{"compound": "Ni15PdZn4", "space_group": "P4/mmm", "method": "r2SCAN", "net moment per formula unit [μB]": 7.67}
{"compound": "IrReLi2B2", "space_group": "Fdd2", "method": "r2SCAN", "net moment per formula unit [μB]": 0.32}
{"compound": "Zr5Sc3N8", "space_group": "R-3m", "method": "r2SCAN", "net moment per formula unit [μB]": 0.00}
{"compound": "Zn2PCl", "space_group": "P41212", "method": "HSE06", "net moment per formula unit [μB]": 0.00}
{"compound": "Cd2SbI", "space_group": "I-42d", "method": "r²SCAN+rVV10", "net moment per formula unit [μB]": 0.00}
{"compound": "AlFeMn2", "space_group": "P4mm", "method": "r2SCAN", "net moment per formula unit [μB]": 0.00}
{"compound": "WKF7", "space_group": "R3", "method": "r2SCAN", "net moment per formula unit [μB]": 0.00}
{"compound": "Li3Fe2Cl8", "space_group": "C2/m", "method": "r²SCAN+U", "net moment per formula unit [μB]": 9.00}
{"compound": "Sc2Nb3Cu", "space_group": "P4/mmm", "method": "r2SCAN", "net moment per formula unit [μB]": 0.00}
{"compound": "Fe2OF3", "space_group": "C2/m", "method": "r²SCAN+U", "net moment per formula unit [μB]": 0.00}
{"compound": "MnTe2", "space_group": "Fd-3m", "method": "r2SCAN", "net moment per formula unit [μB]": 3.10}
{"compound": "BaMnCO3F2", "space_group": "P63/m", "method": "r²SCAN+U", "net moment per formula unit [μB]": 0.00}
{"compound": "Mn2NbHf", "space_group": "Fm-3m", "method": "r2SCAN", "remark": "another spin order may be lower", "net moment per formula unit [μB]": 0.53}
{"compound": "AgCsSe", "space_group": "P4/nmm", "method": "r2SCAN", "net moment per formula unit [μB]": 0.00}
{"compound": "NiBiO2F", "space_group": "Cm", "method": "r²SCAN+rVV10", "net moment per formula unit [μB]": 0.00}
{"compound": "Y2CaCBr4", "space_group": "P-3m1", "method": "r2SCAN", "net moment per formula unit [μB]": 0.00}